Simulation summary

r²SCAN+rVV10 with HSE06 band edges gives cubic BaZrO3 (100) with a hexagonal PtSb (10-10) overlayer (remark: this method failed a lab check: a barrier's change between two metals on one substrate) an electron barrier of 1.53 eV and a hole barrier of 3.15 eV.

r²SCAN+rVV10 with HSE06 band edges predicts that orthorhombic CaZrO3 (100) with a tetragonal IrO2 (100) overlayer (remark: this method failed a lab check: a barrier's change between two metals on one substrate) has an electron barrier of 2.28 eV and a hole barrier of 3.35 eV.

r²SCAN+rVV10 with HSE06 band edges gives Pt(111) on GeO2(110) (rutile structure) an electron barrier of 0.94 eV.

r²SCAN+rVV10 with HSE06 band edges predicts that monoclinic SnNb2O6 (001) with an orthorhombic TiGe2 (010) overlayer (remark: this method failed a lab check: a barrier's change between two metals on one substrate) has an electron barrier of 0.37 eV and a hole barrier of 2.11 eV.

r²SCAN+rVV10 with HSE06 band edges predicts that R-3 Pd20Te7(11-20) on C2/m Lu2Si2O7(110) (remark: this method failed a lab check: a barrier's change between two metals on one substrate) has an electron barrier of 3.04 eV and a hole barrier of 3.68 eV.

r²SCAN+rVV10 with HSE06 band edges predicts that 1L-GaSe supported on VS2 (remark: this method failed a lab check: a barrier's change between two contacts, against spectra) has an electron barrier of 2.029 eV and a hole barrier of 0.959 eV.

r²SCAN with HSE06 band edges gives an AuZn contact on diamond (001) (remark: this method failed its lab check) an electron barrier of 4.72 eV and a hole barrier of 0.58 eV.

r²SCAN+rVV10 with HSE06 band edges gives Pd(001) on ZnGa2O4(001) (spinel structure) an electron barrier of 1.80 eV.

r²SCAN+rVV10 with HSE06 band edges predicts that rhombohedral RbErS2 (10-14) with an orthorhombic Cu3Sn (100) overlayer (remark: this method failed a lab check: a barrier's change between two metals on one substrate; 4f levels left out) has an electron barrier of 1.14 eV and a hole barrier of 2.03 eV.

r²SCAN+rVV10 with HSE06 band edges predicts that cubic ZnS (111)A with a hexagonal Cr2AlC (0001) overlayer (remark: this method failed a lab check: a barrier's change between two metals on one substrate) has an electron barrier of 0.763 eV and a hole barrier of 2.64 eV.

r²SCAN+rVV10 with HSE06 band edges gives trigonal MgCl2 (0001) with a rhombohedral Ni3S2 (01-12) overlayer (remark: this method failed a lab check: a barrier's change between two metals on one substrate) an electron barrier of 2.29 eV and a hole barrier of 4.71 eV.

r²SCAN with hybrid band edges predicts that amorphous Si0.8P0.2O2.1 on GaAs (remark: a learned potential made the glass; this method failed its lab check) has an electron barrier of 3.661 eV and a hole barrier of 4.335 eV.